First-principles data

| Crystal | Method | Volume of the unit cell (2 atoms) [Å³] |
|---|---|---|
| bcc platinum | PET-OMat-S (machine-learned potential) | 31.56 |